First-principles data

Crystal	Symmetry	Theory	Result
Sc3Sb3N2	P-3m1	r²SCAN	cell volume (8 atoms) 149.0 Å³; volume per atom 18.62 Å³
SiGeO<sub>4</sub>	F-43m	MACE-MPA-0 (machine-learned potential)	cell volume 460.4 Å³; number of formula units Z 4
Ir<sub>2</sub>Y<sub>5</sub>O<sub>12</sub>	C2/m	PBEsol	cell volume 494.5 Å³; number of formula units Z 2
CuLiTi<sub>4</sub>	Cmmm	PET-OMat-S (machine-learned potential)	cell volume (Z = 2) 190.1 Å³